First-principles data

Task: estimate the optB86b-vdW result for SrMgSn (P63mc, hexagonal).
Answer: magnetic moment 0.00 μB/formula unit